Calculated properties

According to DFT-r2SCAN, La4Pd12In in Im-3m has a distance to the convex hull of 0.0 meV/atom, a crystal binding energy relative to isolated atoms of 4.79 eV per atom, a density of states at the Fermi level of 0.32 per eV per atom, a bare Sommerfeld coefficient of 12.8 mJ/(mol K²) and a ρ_calc of 9.84 g cm⁻³.
According to PBEsol+DMFT, TiPt3S3Te4Se in Cm has an electronic specific-heat coefficient γ of 6.05 mJ/(mol K²).